First-principles data

Ag2HgSnS4 (space group I-42m), ε_[001] = -0.5%, uniaxial
functional: HISS
volume: 24.5 Å³ per atom

MgZn3STe3 (space group R3m), using the CdZn3STe3 cell parameters
functional: PBEsol
lowest optical phonon at the zone centre (negative if imaginary): 56.12 cm⁻¹

CsRbSF6 (space group P3m1)
functional: PBEsol
lowest optical phonon at the zone centre (negative if imaginary): 36.68 cm⁻¹

VCoRhZn (space group P4mm)
functional: r²SCAN
resistivity times mean free path along worst axis: 20.0 ×10⁻¹⁶ Ω m²

MnPd7Sb2 (space group I4/mmm)
functional: r²SCAN
resistivity times mean free path along worst axis: 17.9 ×10⁻¹⁶ Ω m²
spin polarisation of current: 19 %

Co4Ga (space group P-1)
functional: r²SCAN
log moment slope with log volume: 0.49
hydrostatic bulk modulus: 183 GPa

Rb3Dy3TeS8 (space group R-3m)
functional: r2SCAN+rVV10
formation energy: -1.74 eV per atom

DyPtBi (space group F-43m)
functional: HSE06
calculated band gap: 0.00 eV

amorphous As35Se35Te30
functional: r2SCAN with HSE06's shift
remark: a learned potential made the glass
refractive index at 1550 nm: 3.522

Hf4Ni15Sn (space group P4/mmm)
functional: r²SCAN
electrons per atom (filled shells, Sn 5p): 3.0
band centre from the Fermi level (filled shells, Sn 5p): -4.80 eV

Co2O3 (space group I-4m2)
functional: the RPA on the spins' coupling (on r2SCAN+U's orbitals)
lead of parallel spins by the RPA: -373 meV per magnetic atom

RbNaCdF6 (space group P312)
functional: PET-MAD-S 1.6 (machine-learned potential)
formation energy: -2.08 eV per atom

ZrTi2Al (space group Cmcm)
functional: r²SCAN
bulk modulus: 103 GPa

Wadsley–Roth Nb9O21(PO4) (space group I-4), native oxygen interstitial
functional: r2SCAN with HSE06 band edges
remark: By its imaginary polar vibration the perfect crystal would distort at 0 K, and these numbers are for the undistorted form
transition level above valence band (+2/+1): 0.40 eV
transition level below conduction band (+2/+1): 3.29 eV
transition level above valence band (+1/0): 1.53 eV
transition level below conduction band (+1/0): 2.15 eV
transition level above valence band (0/-2): 2.36 eV
transition level below conduction band (0/-2): 1.32 eV

SrCu2SiS4 (space group I-42m)
functional: r²SCAN
remark: signs depend on the cell's orientation
electrons' part of the Pockels coefficient (r41): 0.06 pm/V
electrons' part of the Pockels coefficient (r63): 0.05 pm/V

TlTa(PO4)2 (space group C2/m)
functional: r2SCAN shifted to the HSE06 gap
onset of direct absorption at 1 per μm: 4.96 eV
calculated onset above band gap: 0.36 eV
onset of direct absorption at 10 per μm: 5.11 eV
direct absorption at 589 nm: 0.00 per μm
efficiency of an ideal solar cell 0.5 μm thick by direct absorption: 0.0 %